Task: estimate the DFT (r2SCAN) result for TlSnS2 [R-3m, no. 166].
Answer: heat of formation -0.4 eV atom⁻¹

Task: estimate the DFT (r2SCAN) result for NaAlSnS4 [I-4, no. 82].
Answer: heat of formation -1.0 eV atom⁻¹

Q: What does DFT (PBEsol) give for BaSrHf2O6 [Imm2, no. 44]?
A: The heat of formation is -3.5 eV atom⁻¹.

Q: What does DFT (PBE) give for CaCo2B2 [I4/mmm]?
A: The heat of formation is -0.4 eV atom⁻¹.

Q: What does r2SCAN+rVV10 give for IrTe2 [P-3m1, no. 164]?
A: The heat of formation is -0.3 eV atom⁻¹.

Task: estimate the PET-OMAD-S (machine-learned potential) result for L12 YIn3.
Answer: heat of formation -0.5 eV atom⁻¹

Task: estimate the DFT (r2SCAN) result for Cr2SeS2 [C2/c].
Answer: heat of formation -1.0 eV atom⁻¹

Q: What does DFT (r2SCAN) give for LaCoOs3B4 [P-1, no. 2]?
A: The heat of formation is -0.4 eV atom⁻¹.

Task: estimate the DFT (r2SCAN) result for VBC [Cmcm, no. 63].
Answer: heat of formation -0.1 eV atom⁻¹

Q: What does DFT (r2SCAN) give for MgGa2N2F2 [F-43m, no. 216]?
A: The heat of formation is -1.3 eV atom⁻¹.

Q: What does DFT (r2SCAN) give for Ti4Be3Si3 [Amm2, no. 38]?
A: The heat of formation is -0.6 eV atom⁻¹.

Task: estimate the vdW-DF3-opt2 result for PtP2S6 [C2, no. 5].
Answer: heat of formation -0.3 eV atom⁻¹

Task: estimate the hybrid DFT (HSE06) result for KInC2O6 [C2/c].
Answer: heat of formation -1.2 eV atom⁻¹

Task: estimate the DFT (r2SCAN) result for WPdP8 [C2, no. 5].
Answer: heat of formation -0.2 eV atom⁻¹

Q: What does MACE-MPA-0 (machine-learned potential) give for NbCo2Ga [P4/mmm, no. 123]?
A: The heat of formation is -0.2 eV atom⁻¹.

Task: estimate the r2SCAN+D4 result for YOI [P4/nmm, no. 129].
Answer: heat of formation -3.0 eV atom⁻¹